Calculated properties

formula & space group & case & functional & bulk modulus [GPa] \\
\hline
Hf3V8In & R3m & - & r2SCAN & 112 \\
PtNi$_3$Zr$_4$ & Pmm2 & - & r2SCAN & 155 \\
Ca$_6$Si$_2$ON & Fm$\bar{3}$m & - & r2SCAN & 64 \\
Pd$_3$MnSr$_2$As$_4$ & P$\bar{4}$m2 & - & r2SCAN & 86 \\
WScO$_4$ & Cmmm & - & r2SCAN & 221 \\
W$_4$VSe$_{10}$ & R3m & - & r²SCAN+rVV10 & 50 \\
Ag$_2$Au$_2$Ca & I4/mmm & - & PBEsol & 87 \\
Sr$_3$BN$_3$ & P4/mmm & - & r2SCAN & 72 \\
NbCoPd & Cmcm & - & r2SCAN & 193 \\
Al$_{14}$Zn$_3$Ta$_2$Ge & P2$_1$/m & - & r2SCAN & 107 \\
NH$_4$Ni(HCO$_2$)Cl$_2$ & C2/c & - & r²SCAN+U+rVV10 & 28 \\
C$_{22}$H$_{28}$Ag$_2$N$_4$O$_{10}$S$_2$ & P$\bar{1}$ & - & r²SCAN+rVV10 & 23 \\
Cu$_3$PSe$_4$ & P$\bar{4}$3m & - & PBEsol & 73 \\
InNi$_2$Tb$_2$ & P4/mbm & - & r2SCAN & 88 \\
Ca2Mn2C3 & C2/m & - & r2SCAN & 101 \\
Hf$_2$SrBa$_3$S$_8$ & C2 & - & PBEsol & 32 \\
MgK$_2$Cl$_2$I$_2$ & I4/mmm & at p = 1.5 GPa & PBEsol & 28 \\
AlAg$_2$Sr & R$\bar{3}$m & - & r2SCAN & 48 \\
MnTa$_{15}$C$_{16}$ & Im$\bar{3}$m & - & r2SCAN & 319 \\
Gd$_3$AsO$_7$ & Pnma & - & r2SCAN & 143 \\
NiScP & Pnma & - & r2SCAN & 158 \\
Sb$_2$S$_2$Te & R3m & - & rev-vdW-DF2 & 38 \\
PdV & P4/mmm & - & MACE-MPA-0 (machine-learned potential) & 179 \\
Zr$_4$HfC$_4$ & C2/m & - & r2SCAN & 187 \\
Ni$_3$Ba & P6$_3$/mmc & - & r2SCAN & 81 \\
CoSi2Al6 & P-62m & - & SevenNet-0 (machine-learned potential) & 82 \\
Mn$_3$Ta & Fm$\bar{3}$m & - & r2SCAN & 106 \\
Zr$_3$AsN$_3$ & P6$_3$/mcm & - & r2SCAN & 143 \\
RuScYO$_6$ & P$\bar{3}$1c & - & r2SCAN & 153 \\
Ir5LiAl4 & P4/mmm & - & PET-MAD-S 1.6 (machine-learned potential) & 197 \\
Cr$_8$O$_{21}$ & P$\bar{1}$ & - & r²SCAN+U & 29 \\
Ti$_3$Hf$_4$Li$_6$Na$_6$S$_{18}$ & P$\bar{1}$ & - & r2SCAN & 48 \\